DFT results

NiV12Si3 (#47)
functional: r²SCAN
average Bader volume per V atom: 11.2 Å3
average Bader volume per Ni atom: 15.8 Å3
average Bader volume per Si atom: 17.5 Å3

Nb2VRh (P42/mmc)
functional: r²SCAN
lightness in the CIE L*a*b* color space: 85
a* coordinate in CIELAB color space: 0.00
CIELAB b*: 1
metric chroma C*_ab: 1

Ag2Pd5Sc (#139)
functional: r²SCAN
interband part of Im ε(ω) at a photon energy of 0.5 eV: 33
interband part of Im ε(ω) at a photon energy of 0.75 eV: 48
interband part of Im ε(ω) at a photon energy of 1 eV: 48
interband part of Im ε(ω) at a photon energy of 1.25 eV: 31
interband part of Im ε(ω) at a photon energy of 1.5 eV: 26
interband part of Im ε(ω) at a photon energy of 2 eV: 24

Sc4PdCu2Al (R-3m)
functional: r²SCAN
enthalpy of formation: -0.5 eV/atom

CrV2Ti (112) (#71)
functional: r²SCAN
work function: 4.4 eV

Zn5CuNi (#123)
functional: r²SCAN
average volume per atom: 14 A^3/atom

KDy(SO4)2·H2O (#14)
functional: r²SCAN
effective mass of electrons: 0.65 m_0

InCaSrNaBr6 (#146), at the lattice parameters of NaCaCdInBr6
functional: r²SCAN
mean NN distance: 2.890 angstrom
mean distance between the strontium site and the 6 closest atoms: 2.994 angstrom

Nb3Ta3Sb2 (#25)
functional: r²SCAN
minimum Nb–Nb interatomic distance: 2.63 angstrom
closest Ta–Nb contact distance: 2.63 angstrom
minimum Ta–Ta interatomic distance: 2.64 angstrom
closest Nb–Sb contact distance: 2.94 angstrom
closest Ta–Sb contact distance: 2.94 angstrom

Pt4La2LiSi3 (#115)
functional: r²SCAN
V_zz at the Li nucleus: 0.14 ×10²¹ V/m²
EFG asymmetry parameter η at the Li site: 0.00
absolute value of the nuclear quadrupole coupling constant of lithium: 0.134 MHz
frequency of the uppermost Li NQR line: 0.067 MHz
V_zz at the La nucleus: -7.04 ×10²¹ V/m²
EFG asymmetry parameter η at the La site: 0.03

Pd5Rh4Fe4 (#87)
functional: r²SCAN
magnetic polarization J: 1.21 T
spin polarization at the Fermi level: -49 %

NiAuZn (P21/m)
functional: r²SCAN
g(E_F): 0.42 per eV per atom

Zr2PdTe4 (#12)
functional: r²SCAN+rVV10
average interband dielectric loss factor ε″ over the 800–2500 nm band: 26

BiSb3Se3 (#166), at the lattice parameters of BiSb3Te3
functional: optB88-vdW
electronic density of states near the Fermi level (within about 0.4 eV): 0.149 states/eV per atom

NbHf4C2N3 (#8), H replacing C (site 1 of 2), site fraction 1/6
functional: HSE06
electronic density of states near the Fermi level (within about 0.4 eV): 0.234 states/eV per atom

PaMn2AgO6 (#146)
functional: r²SCAN+U
effective mass of conduction electrons within the a–b plane: 2.2 m_0
effective mass of electrons along the crystallographic c axis: 1.8 m_0